1. L12 VIr₃: r2SCAN meta-GGA conventional cell volume 55.28 Å³, number of atoms in the cell 4
2. KCr₂Se₄ (space group P2/m, no. 10): r2SCAN+rVV10 cell volume 175.6 Å³, number of formula units Z 1, volume per atom 25.08 Å³
3. h-ScN (space group P63/mmc): CHGNet 0.3.0 (machine-learned potential) cell volume V (4 atoms) 53.97 Å³, volume per atom 13.49 Å³
4. Y₃MgNi₂Bi₄ (space group R3m, no. 160): HSE06+D3 unit cell volume (hexagonal axes, Z = 3) 718.5 Å³, volume per atom 23.95 Å³
5. Ta8Ru (space group I4/mmm): r2SCAN meta-GGA cell volume 314.1 Å³, number of atoms in the cell 18
6. Sc₂HfCo (space group Cmcm, no. 63): r2SCAN meta-GGA unit cell volume (Z = 4) 317.3 Å³, volume per atom 19.83 Å³
7. PdAgZnIn (space group F4̄3m, no. 216): GGA-PBEsol conventional cell volume 260.3 Å³, number of atoms in the cell 16
8. ZnSe (space group P6₃/mmc, no. 194): PBE+D3(BJ) cell volume 74.31 Å³, number of formula units Z 2